Simulation summary

We ran HSE06 hybrid DFT on YAlB2O6 (R-3) and found that its unit cell volume (hexagonal axes) is 291.4 Å³ and its number of formula units Z is 3.